derived from HSE06, and from the study of doping limits (r²SCAN, against HSE06's band edges) gives Mg4BeGa6Al4Te20 (C2) a span between the two doping limits of 0.70 eV.